Computed values

zircon-type ScVO<sub>4</sub>, silicon at the vanadium position | DFT-HSE06 (remark: further charges may be stable) | emission FWHM at 300 K for electron capture in charge state 0 0.73 eV
Pb5SnS6 [C2/m] | r²SCAN+rVV10 shifted to the HSE06 gap | refractive index along the b axis at 589 nm 4.57 | real part of the refractive index at 589 nm with the electric field 15° off the a axis 4.60 | refractive index (589 nm, 35° from c) 4.63
BaMo<sub>2</sub>H<sub>8</sub> [Cm] | DFT-HSE06 | calculated direct band gap 0.40 eV | calculated band gap in the presence of spin-orbit coupling 0.33 eV | calculated SOC-corrected minimum direct gap 0.40 eV
HgPb2I4 [C2/m] | DFT-HSE06 | calculated minimum vertical band gap 2.683 eV | hole eff. mass (directional harmonic avg.) 0.838 m0